Computed values

HfN3Nb2 (P2/m, No. 10) by r2SCAN meta-GGA -> volume of the conventional unit cell 132.0 Å³, number of atoms in the cell 12
Nb3Ir (Pm-3n) by DFT-LDA -> volume of the conventional unit cell 131.2 Å³, number of atoms in the cell 8
KNb2O6Tl (R3m, No. 160) by r2SCAN meta-GGA -> volume of the conventional unit cell (hexagonal axes) 403.2 Å³, number of formula units Z 3, volume per atom 13.44 Å³
Cd3Pd (Pm-3m, No. 221) by DFT (PBEsol) -> volume of the conventional unit cell 72.27 Å³, number of atoms in the cell 4, volume per atom 18.07 Å³
L11 CuPt (R-3m, No. 166) by PET-OMat-S (machine-learned potential) -> volume of the conventional unit cell (hexagonal axes, 6 atoms) 83.52 Å³
Cu2Nb3 (I4/mmm, No. 139) by r2SCAN meta-GGA -> volume of the conventional unit cell (10 atoms) 156.4 Å³
CdSi6Ti5Y3 (P31m, No. 157) by PET-OMat-S (machine-learned potential) -> volume of the conventional unit cell (15 atoms) 317.6 Å³, volume per atom 21.17 Å³
IrRh7 (Fm-3m, No. 225) by PET-OMat-S (machine-learned potential) -> volume of the conventional unit cell 450.8 Å³, number of formula units Z 4
CrWMo2O12 (P1) by PET-OMat-S (machine-learned potential) -> volume of the conventional unit cell (16 atoms) 219.9 Å³, volume per atom 13.74 Å³
InN4Sc3 (Fmmm, No. 69) by DFT (PBE) -> volume of the conventional unit cell 763.3 Å³, number of formula units Z 8
Cu2OSe (R-3m, No. 166) by SevenNet-l3i5 (machine-learned potential) -> volume of the conventional unit cell (hexagonal axes, Z = 3) 154.4 Å³
FNTa (Cc, No. 9) by r2SCAN meta-GGA -> volume of the conventional unit cell (48 atoms) 623.0 Å³